Cl15Li31MnO8S (No. 8) was studied in r2SCAN, where its magnetic moment per formula unit equals 0.00 μB.
Within r2SCAN, Ag3Mg3Sc4 (No. 129) (remark: the magnetic order is undecided) is found to have a magnetic moment per formula unit of 0.38 μB.
Within r2SCAN, Mn2VCo4Ga (Amm2) (remark: doubtful; another spin order may be lower) is found to have a magnetic moment per formula unit of 9.99 μB.
Sc2Ir2CdSb2 (P-4m2) was studied in r²SCAN+rVV10, where its magnetic moment per formula unit equals 0.00 μB.
CoZn (No. 221) was studied in PBEsol (remark: doubtful), where its magnetic moment per formula unit equals 0.62 μB.
Within r2SCAN, MgMnSSe (No. 33) is found to have a magnetic moment per formula unit of 0.00 μB.
Mo4PbTc2W7 (No. 63) was studied in r²SCAN+rVV10, where its magnetic moment per formula unit equals 0.00 μB.
Within MS2, O7Ti4 (No. 2) (remark: in its own antiferromagnetic order) is found to have a magnetic moment per formula unit of 0.00 μB.
MnNaO5Ta (No. 15) was studied in PBE+U (remark: another spin order may be lower), where its magnetic moment per formula unit equals 3.00 μB.
PZr (No. 225) was studied in r2SCAN, where its magnetic moment per formula unit equals 0.00 μB.
Within PBEsol, Zr5Pb3B (P63/mcm) is found to have a magnetic moment per formula unit of 0.00 μB.
Within r²SCAN+rVV10, AlBr3FrH (No. 62) is found to have a magnetic moment per formula unit of 0.00 μB.
Within r2SCAN, Sc2CoRu2Ir (C2/m) (remark: another spin order may be lower) is found to have a magnetic moment per formula unit of 1.55 μB.
Within revTPSS, GaNiO3 (No. 148) (remark: not the ground state; doubtful: the run may have ended in a false, metastable or unconverged electronic or spin state) is found to have a magnetic moment per formula unit of 0.00 μB.
Cu2GeMgTe4 (No. 82) was studied in r²SCAN+rVV10, where its magnetic moment per formula unit equals 0.00 μB.
Ge2Mn2Tb (No. 139) was studied in r2SCAN (remark: 4f moments left out), where its magnetic moment per formula unit equals 0.00 μB.
BaH3BO4 (R3) was studied in r²SCAN+rVV10, where its magnetic moment per formula unit equals 0.00 μB.
Ga3Al2As5 (Imm2) was studied in r2SCAN, where its magnetic moment per formula unit equals 0.00 μB.
Within r²SCAN+rVV10, BiCaI3Rb4 (No. 129) is found to have a magnetic moment per formula unit of 0.00 μB.
Within r²SCAN+rVV10, Nb2O7Zr (No. 47) is found to have a magnetic moment per formula unit of 0.00 μB.
Cl7GaPb2 (No. 11) was studied in r²SCAN+rVV10, where its magnetic moment per formula unit equals 0.00 μB.
Within r²SCAN+U, CoHfO3 (No. 62) is found to have a magnetic moment per formula unit of 0.00 μB.
Co4GeHgMn2 (No. 166) was studied in PBE (remark: another spin order may be lower), where its magnetic moment per formula unit equals 8.81 μB.
Within r2SCAN, AlRu4Si3 (No. 139) is found to have a magnetic moment per formula unit of 0.00 μB.